DFT results

1. ThPtGe in I41md: r2SCAN volume of the unit cell 265.2 Å³, number of atoms in the cell 12, volume per atom 22.10 Å³
2. CdZn2STe2 in #119: HSE06 volume of the unit cell (12 atoms) 331.4 Å³
3. C15H13N3O2S in #2: r²SCAN+rVV10 volume of the unit cell (Z = 2) 665.0 Å³
4. GaSiO3 in #162: r2SCAN volume of the unit cell (10 atoms) 114.7 Å³
5. CoGe in #166: mBEEF volume of the unit cell (hexagonal axes) 71.39 Å³, number of atoms in the cell 6
6. Si9Sb in #10: r²SCAN+rVV10 volume of the unit cell 425.6 Å³, number of atoms in the cell 20, volume per atom 21.28 Å³
7. CaPtBi2 in P-6m2: BEEF-vdW volume of the unit cell (Z = 1) 121.3 Å³, volume per atom 30.33 Å³
8. Ca2TiMnO6 in #123: PBEsol volume of the unit cell (Z = 1) 107.7 Å³, volume per atom 10.77 Å³
9. PbZnF4 in #36: PBEsol volume of the unit cell 334.2 Å³, number of formula units Z 4
10. Na2PbBiCl8 in #10: r²SCAN+rVV10 volume of the unit cell 331.3 Å³, number of atoms in the cell 12, volume per atom 27.61 Å³
11. CdCoVO4 in Imma: r2SCAN volume of the unit cell 324.8 Å³, number of formula units Z 4
12. CsSnH in #11: PBEsol+SOC volume of the unit cell 193.8 Å³, number of formula units Z 2
13. Hf2ZrSiO8 in #119: PBEsol volume of the unit cell (Z = 2) 288.5 Å³, volume per atom 12.02 Å³
14. NbMoBe4 in F-43m: r2SCAN volume of the unit cell 264.0 Å³, number of atoms in the cell 24
15. Nb2SSeTe2 in #156: r²SCAN+D3(BJ) volume of the unit cell 143.0 Å³, number of formula units Z 1
16. KLaTiO4 in P4/nmm: r2SCAN volume of the unit cell 198.7 Å³, number of formula units Z 2
17. Cs2VTe3 in #12: r²SCAN+rVV10 volume of the unit cell (Z = 4) 1050 Å³, volume per atom 43.75 Å³
18. CaSiF6 in #148: PBEsol (remark: doubtful: the pseudopotential, basis or grid may have caused an error) volume of the unit cell (hexagonal axes) 336.2 Å³, number of atoms in the cell 24
19. A15-type V3Ge: MACE-MPA-0 (machine-learned potential) volume of the unit cell (8 atoms) 105.2 Å³
20. ordered Sn0.25Si0.75C in #25: PBEsol volume of the unit cell (8 atoms) 92.69 Å³
21. In2GeHfO7 in #8: MACE-MPA-0 (machine-learned potential) volume of the unit cell 321.7 Å³, number of formula units Z 2
22. Pt3Ge2 in #62: LDA volume of the unit cell (40 atoms) 622.8 Å³
23. Ba6Hf3S13 in #3: r²SCAN+rVV10 volume of the unit cell (66 atoms) 1791 Å³
24. Cu3SbTe4 in C2/m: PBEsol volume of the unit cell (16 atoms) 365.8 Å³